DFT results

Formula; Space group; System; Functional; Remark; Result
ZrSi₂O₆; C2/c, No. 15; -; r2SCAN+rVV10; -; "elongation of the equilibrium crystal habit 1.2; equilibrium morphology flatness 1.044; relative area of the most exposed facet family in the Wulff construction 44 %; ⟨γ⟩_Wulff 1.13 J m-2; formation energy E_f of 5 nm NPs -3.142 eV atom⁻¹; sphericity of the equilibrium crystal shape 0.86"
Mn₂Al₄Si₅O₁₈; Cccm, No. 66; -; r2SCAN+U; -; "Neel temperature 1.5 K; T_ord (mean field) 3.7 K; Weiss constant θ -2.8 K; magnon energy bandwidth 0.43 meV; maximum magnon propagation speed 0.24 km/s; lowest spin-wave speed c_min 0.06 km/s"
Sc₃AlN; Cmmm, No. 65; -; optB86b-vdW; -; average volume per atom 17.1 Å^3/atom
TlFeI3; Pnma; -; r2SCAN+U+rVV10; -; "elastic constant C11 29.5 GPa; elastic constant C12 18.3 GPa; elastic constant C13 18.4 GPa; elastic constant C22 42.7 GPa; elastic constant C23 15.5 GPa; elastic constant C33 39.0 GPa"
Ag2HfVO5; R-3; -; r2SCAN+U; -; "density ρ 5.88 g cm⁻³; formation energy with respect to competing phases 70 meV per atom; electronic DOS g(EF) 0.04 per eV per atom"
Cs₂KVF₆; R3̄m, No. 166; (101̄1) surface plane, a half layer of K termination above Cs; r2SCAN+U; -; calculated surface gap 1.86 eV
ordered BaTe₀.₅Se₂.₅; Cm, No. 8; -; r2SCAN+rVV10; -; ΔHf -1.23 eV atom⁻¹
LiAsF6; R-3; -; r2SCAN; -; "largest phonon frequency in the Brillouin zone 753 cm-1; highest LO phonon frequency at Γ 753 cm-1; average phonon frequency 350 cm-1; Debye temperature ΘD based on the mean phonon frequency ⟨ω⟩ 671 K; largest frequency gap in the phonon band structure 120 cm-1; zero-point vibrational energy (ZPVE) 65.0 meV per atom"
wurtzite BeO; P63mc; vacancy of O next to interstitial H; r2SCAN; the atom fills the vacancy; association energy (V(O)⁰ + Hᵢ⁺¹ ⇌ (V(O)-Hᵢ)⁺¹, energy released on pairing) 4.08 eV
CaYb(CN₂)Cl₂; Cm, No. 8; -; r2SCAN; -; "electron DOS mass mde 3.7 m0; effective density of states for electrons at room temperature 1.8e+20 cm⁻³; energy distance from the lowest conduction band to the next 0.48 eV; density-of-states mass md* for holes 48 m0; 300 K effective density of valence-band states NV 8.3e+21 cm⁻³; energy separation between the two highest valence bands 0.00 eV"
TlGaAlP₃; P3m1, No. 156; -; MACE-MPA-0 (machine-learned potential); -; compression modulus 78 GPa
Dy₃ReO₇; C222₁, No. 20; -; r2SCAN; -; electron band mass 3.70 m0
Al₃AuO₆; P1̄, No. 2; under an applied pressure of 2 GPa; PBEsol; -; "reflectance at 589 nm 18.40 %; optical constant n at 589 nm 2.483; extinction coefficient κ (λ = 589 nm) 0.197; optical constant n at 193 nm 1.653; extinction coefficient κ (λ = 193 nm) 0.795"
TaO; R3̄m, No. 166; -; PBEsol; -; lowest zone-centre optic mode frequency (negative when imaginary) 169.6 cm-1
CoRh6Pt2; C2/m; -; r2SCAN; -; ΔHf -0.02 eV atom⁻¹
Ti₂S₃; C2/m, No. 12; -; r2SCAN; -; ΔHf -1.62 eV atom⁻¹
ZnSn₄; I4/mmm, No. 139; -; r2SCAN; -; "ωp 8.87 eV; Fermi velocity vF (rms) 13.4 ×10⁵ m/s; resistivity–mean free path product (ρλ) 8.78 ×10⁻¹⁶ Ω m²; minimum plasma frequency 8.70 eV; largest principal value of ωp 9.20 eV; resistivity–mean free path product along the best axis 8.11 ×10⁻¹⁶ Ω m²"
moganite (SiO₂); C2/c, No. 15; C at the O position, 8f lattice site located at 0.21, 0.43, 0.69; r2SCAN with HSE06 band edges; further charges may be stable; "(+4/+2) charge transition level above the VBM 1.09 eV; (+4/+2) charge transition level below the CBM 6.68 eV; (+2/0) charge transition level above the VBM 1.47 eV; (+2/0) charge transition level below the CBM 6.30 eV; (0/-1) charge transition level above the VBM 5.03 eV; (0/-1) charge transition level below the CBM 2.74 eV"
Zr₆GaP₂; P6̄2m, No. 189; +1.5% equibiaxial strain in (0001); LDA+SOC; -; average volume per atom 18.6 Å^3/atom
Rb2Ti(IO3)6; R-3; at 600 K; r2SCAN; -; "phononic part of the thermal conductivity for heat flow along the crystallographic a axis 0.91 W/(m·K); lattice contribution to the b-axis thermal conductivity 0.91 W/(m·K); κL along c 0.92 W/(m·K)"
CuFeSe₂; P4̄2m, No. 111; -; r2SCAN; -; "average frequency weighted by the Cu partial VDOS 124 cm-1; average frequency weighted by the Fe partial VDOS 194 cm-1; average frequency weighted by the Se partial VDOS 149 cm-1"
Hf2TaVCr8; P-4m2; -; MACE-MPA-0 (machine-learned potential); -; lowest zone-centre optic mode frequency (negative when imaginary) 84.51 cm-1
Ti₆W₅Rh; Immm, No. 71; -; LDA; doubtful: it includes the strain energy of another functional's geometry; ΔHf -0.12 eV atom⁻¹
Ra2ZnTeO6; Fm-3m; -; LDA; -; electron band mass 0.16 m0